DFT results

* MnZnAl2 (space group I-4m2, no. 119): DFT-r2SCAN cell volume (Z = 2) 112.1 Å³, volume per atom 14.01 Å³
* FePdP (space group P4/nmm): DFT-HSE06 (remark: doubtful) cell volume 79.01 Å³, number of atoms in the cell 6
* CaAu2AgZn2 (space group P-3m1): DFT-r2SCAN unit-cell volume (6 atoms) 114.8 Å³
* trigonal yttrium oxide sulfide: DFT-PBEsol volume of the unit cell (Z = 1) 80.07 Å³
* HfZr3Se8 (space group C2/m): PET-OMAD-S (machine-learned potential) volume of the unit cell 597.1 Å³, number of atoms in the cell 24, volume per atom 24.88 Å³
* tricesium phosphate (space group P2_1/m, no. 11): DFT-PBE volume of the conventional unit cell 366.4 Å³, number of formula units Z 2
* AgMnPd14S16 (space group C2, no. 5): DFT-r2SCAN conventional cell volume 1136 Å³, number of formula units Z 2
* Ga4P2BiSb (space group P-4m2, no. 115): DFT-HSE06 unit cell volume (Z = 1) 200.0 Å³
* BaCaRu2O6 (space group P4/mmm): SevenNet-l3i5 (machine-learned potential) unit cell volume 127.2 Å³, number of formula units Z 1
* FeRhF6 (space group R-3): DFT-r2SCAN cell volume (hexagonal axes) 291.2 Å³, number of formula units Z 3
* TiMo3N2 (space group Imm2, no. 44): DFT-r2SCAN volume of the unit cell (12 atoms) 142.5 Å³, volume per atom 11.88 Å³
* HfRh3 (space group Pm-3m): DFT-PBEsol unit cell volume 59.06 Å³, number of atoms in the cell 4
* Ti2SSe2Te (space group Pm, no. 6): rev-vdW-DF2 cell volume 272.8 Å³, number of formula units Z 2, volume per atom 22.73 Å³
* Ba2Sr2AsSbCl2 (space group P2/m, no. 10): MACE-MPA-0 (machine-learned potential) unit-cell volume (8 atoms) 297.3 Å³
* Li2Sr2ScGaN4 (space group P21): DFT-r2SCAN unit-cell volume 278.0 Å³, number of formula units Z 2
* PbVF6 (space group R-3m, no. 166): GAM volume of the unit cell (hexagonal axes, Z = 3) 332.1 Å³, volume per atom 13.84 Å³
* silver indium ditelluride (space group P-4m2, no. 115): r2SCAN+rVV10 cell volume V 133.9 Å³, number of atoms in the cell 4, volume per atom 33.47 Å³
* Sc3RuIr2P3 (space group Amm2, no. 38): DFT-PBEsol unit cell volume 265.2 Å³, number of formula units Z 2
* Ca2ZnIn3 (space group Cm): DFT-r2SCAN cell volume V (12 atoms) 305.4 Å³, volume per atom 25.45 Å³
* PNSe (space group P3_2, no. 145): DFT-PBEsol unit cell volume (9 atoms) 165.4 Å³
* Fe5ZnN2 (space group Cmmm, no. 65): DFT-r2SCAN cell volume (16 atoms) 168.0 Å³, volume per atom 10.50 Å³
* KScTi2O6 (space group I-42m): CHGNet 0.3.0 (machine-learned potential) unit cell volume 225.7 Å³, number of formula units Z 2
* NiAuTe (space group Cm, no. 8): r2SCAN+rVV10 cell volume V 2796 Å³, number of atoms in the cell 156, volume per atom 17.92 Å³
* KAcSnS4 (space group P2_1/m, no. 11): r2SCAN+rVV10 volume of the unit cell 402.6 Å³, number of atoms in the cell 14